Simulation summary

amorphous Ge19Te81; a learned potential; volumetric mass density: 5.410 g cm⁻³; atom density: 27.808 atoms/nm³; mean coordination number ⟨r⟩: 2.566